[r²SCAN] Ga2Nb2Ti3 (No. 166): permittivity at 633 nm (ε1) = 2.2, permittivity at 633 nm (ε2) = 27
[r²SCAN] Nb2YbLiO6F (No. 119): permittivity at 633 nm (ε1) = 3.4, permittivity at 633 nm (ε2) = 0.39